crystal  symmetry  case  method  remark  result  measured
C16H19IO3S  P-1  -  r²SCAN+rVV10  -  C 2p PDOS per atom integrated over occupied states 2.8; centroid of the occupied C 2p PDOS (E_VBM = 0) -4.93 eV; H 1s PDOS per atom integrated over occupied states 0.7; centroid of the occupied H 1s PDOS (E_VBM = 0) -5.17 eV; O 2p PDOS per atom integrated over occupied states 4.5; centroid of the occupied O 2p PDOS (E_VBM = 0) -4.29 eV  -
tetragonal ordered LaZn₂In₀.₅Al₁.₅  P4̄m2  -  DFT-r2SCAN  -  Drude plasma frequency 4.59 eV; Fermi-surface rms average of vF 7.42 ×10⁵ m/s; ρ0λ product 18.6 ×10⁻¹⁶ Ω m²; ħω_p,min 3.60 eV; ωp,max 5.02 eV; ρλ product along the best axis 16.4 ×10⁻¹⁶ Ω m²  -
orthorhombic IrIn₄S  Imma  -  DFT-r2SCAN  -  D(EF) 0.29 per eV per atom  -
tetragonal AgCuGa₂Se₄  I4̄  Ga antisite on the Cu site (Ga_Cu)  DD-RSH-CAM  further charges may be stable  (+2/0) transition level above the valence band 1.49 eV; (+2/0) transition level below the conduction band 0.33 eV  -
cubic CuAl₅Te₈  F4̄3m  -  DFT-HSE06  -  calculated bandgap 0.81 eV  -
tetragonal ZrIr₅P  P4/mmm  -  DFT-r2SCAN  -  resistivity × MFP, worst axis 13.8 ×10⁻¹⁶ Ω m²  -
2H-tungsten diselenide  P6₃/mmc  Se vacancy defect next to N replacing Se (Vac_Se–N_Se)  DFT-r2SCAN  -  binding energy of the complex for N_Se⁰ + Vac_Se⁰ ⇌ (N_Se-Vac_Se)⁰ (isolated defects minus complex) 0.56 eV; binding energy of the complex for N_Se⁻¹ + Vac_Se⁰ ⇌ (N_Se-Vac_Se)⁻¹ (isolated defects minus complex) 0.05 eV  -
cubic ScPd₂Ga  Fm3̄m  neutral Ga vacancy defect (Vac_Ga), gallium-rich environment  DFT-r2SCAN  ends as Pd on Ga's site beside a vacancy of Pd  formation energy E_f 1.24 eV  -
cubic Ru₂TiGe  Fm3̄m  at a temperature of 600 K  DFT-r2SCAN  -  phonon thermal conductivity (κph) 13 W/m-K; κL (isotopically pure) 14 W/m-K; phonon thermal conductivity for a grain size of 100 nm 11 W/m-K; thermal diffusivity α (lattice only) 4.4 mm²/s; constant-volume heat capacity 2.94 MJ/(m³ K); Cv-weighted anharmonic phonon linewidth as % of frequency 0.66  -
monoclinic TlTiF₄  C2/c  -  r²SCAN+U  -  ΔE_hull 0.0 meV/atom; crystal density 5.85 g cm⁻³; formation energy per atom including spin-orbit coupling -3.122 eV atom⁻¹  -
monoclinic Si(SO₄)₂  C2/m  -  r²SCAN+rVV10  without LO-TO splitting  highest phonon wavenumber at q = 0 (without LO–TO splitting) 1402 cm^-1  -
Li4Hg3Bi  I4/mmm  -  DFT-r2SCAN  -  EFG tensor eigenvalue Vzz for Li 0.04 ×10²¹ V/m²; EFG tensor eigenvalue Vzz for Bi 12.4 ×10²¹ V/m²; Bi quadrupolar asymmetry parameter ηQ 0.00; abs(CQ) for Bi 126 MHz; highest NQR transition frequency for Bi 21.0 MHz  -
CdMg2S3  I-4m2  -  DFT-PBEsol  -  GH 17.79 GPa; E_VRH 48.52 GPa; c11 90.16 GPa; c12 36.74 GPa; c13 52.81 GPa  -
monoclinic C₂H₅NaO₆P₂Zn  P2₁/c  -  DFT-HSE06  -  calculated bandgap 6.58 eV  -
rhombohedral barium hexafluorotitanate  R3̄m  -  DFT-r2SCAN  -  energy gain upon hole self-trapping 1.43 eV; STH level depth 3.61 eV; hole polaron hopping barrier 0.06 eV  -
monoclinic C₂BiO₃  C2/m  -1.6% (100) biaxial strain  r²SCAN+D3(BJ)  -  lowest ω_opt(Γ) (< 0 if imaginary) 40.07 cm^-1  -
monoclinic BeSnAsP  Cc  -  HSE06 with spin–orbit coupling  -  intrinsic electrical conductivity divided by the relaxation time at 900 K 0.0018 ×10¹⁸ per Ω m s  -
monoclinic Sc₂HfCo₂  C2/c  -  DFT-r2SCAN  -  real permittivity ε′ at 633 nm 0.38; ε2 at 633 nm 24  -
monoclinic Cu₂HgGeTe₂Se₂  C2  Hg vacancy defect (Vac_Hg)  r²SCAN+rVV10 with HSE06 band edges  -  (0/−1) acceptor level above the valence band 0.06 eV; (0/−1) acceptor level below the conduction band 0.36 eV; (−1/−2) double acceptor level above the valence band 0.25 eV; (−1/−2) double acceptor level below the conduction band 0.17 eV  -
trigonal ordered Cd₀.₂Zn₀.₈S  P3m1  at a temperature of 300 K  DFT-r2SCAN  -  phonon frequency at 50% of cumulative κ_lat (grain size 100 nm) 65 cm^-1; phonon frequency at 90% of cumulative κ_lat (grain size 100 nm) 133 cm^-1  -
hexagonal Ca₂PdZnP₂  P6̄m2  -  DFT-PBEsol  -  lowest ω_opt(Γ) (< 0 if imaginary) 53.83 cm^-1  -
stibnite antimony trisulfide  -  -  BLYP  it relaxed far from the starting structure  calculated bandgap 1.34 eV  band gap = 1.62 eV
rhombohedral Hf₂Co₃Ni  R3̄m  -  DFT-r2SCAN  -  magnetic moment per atom 0.54 μB/atom  -
monoclinic Sr₆Se₅S  C2/m  -  r²SCAN+rVV10  -  Se 4p PDOS per atom integrated over occupied states 5.5; centroid of the occupied Se 4p PDOS (E_VBM = 0) -1.15 eV; S 3p PDOS per atom integrated over occupied states 5.5; centroid of the occupied S 3p PDOS (E_VBM = 0) -1.36 eV  -
tetragonal La₃In₄Si  I4/mcm  -  DFT-r2SCAN  -  resistivity × MFP, worst axis 31.6 ×10⁻¹⁶ Ω m²  -
rhombohedral DySbTe₃  R3m  temperature: 300, mass of: Dy, mass: 209.0  Boltzmann equation in r²SCAN+rVV10, with Dy's mass set to 209  -  Tr(κph)/3 at T = 300 K from the phonon Boltzmann equation at the r2SCAN level, with one atomic species assigned a different mass 2.25 W/m-K; r2SCAN Boltzmann-transport lattice thermal conductivity κl along the best-conducting direction at 300 K after mass substitution on one element 2.91 W/m-K; r2SCAN BTE phonon thermal conductivity κph in the direction of poorest heat conduction at 300 K, with one element assigned a different mass 0.91 W/m-K; ratio of κph along the most conductive direction to that along the least conductive at 300 K with one element assigned a different mass (Boltzmann transport, r²SCAN meta-GGA) 3.20; orientationally averaged lattice thermal conductivity κl at 300 K with monoisotopic elements and mass substitution on one species (Peierls–Boltzmann equation, r2SCAN) 2.27 W/m-K; r²SCAN BTE mode-averaged phonon linewidth normalized by frequency at 300 K with mass substitution on one element 1.45 %  -
rhombohedral MnHfO₃  R3̄  with the lattice vectors of MnPtO₃  mBEEF  -  calculated direct gap Eg,dir 3.091 eV  -
BN  F-43m  electrons  HSE06 with spin–orbit coupling  -  S (900 K, doping 1e+18 cm⁻³) -616 μV/K; S (900 K, doping 1e+19 cm⁻³) -418 μV/K; S (900 K, doping 1e+20 cm⁻³) -226 μV/K; S (900 K, doping 1e+21 cm⁻³) -76 μV/K  -
orthorhombic W₂NiPt  Pmmm  -  MACE-MPA-0 (machine-learned potential)  -  GH 88.62 GPa; E_VRH 242.4 GPa; ν_VRH 0.368; longitudinal sound speed in the polycrystalline material 4.881 km/s; isotropic aggregate VS 2.233 km/s; θD from elastic constants 307.2 K  -
tetragonal TaPd  P4/nmm  uniaxially strained by -1.6% along [100]  DFT-r2SCAN  -  lowest ω_opt(Γ) (< 0 if imaginary) 131.4 cm^-1  -
monoclinic Li₂CeScSe₄  P2/m  -  DFT-r2SCAN  -  effective valence band density of states (300 K) 1.2e+21 per cm³; E(VB) − E(VB−1) in the spin channel of the valence-band maximum 1.40 eV; depth of the opposite-spin valence-band top below the VBM 1.44 eV  -
monoclinic CaMg₂Ga₂N₄  Cm  -  DFT-r2SCAN  -  elastic modulus c46 2.4 GPa  -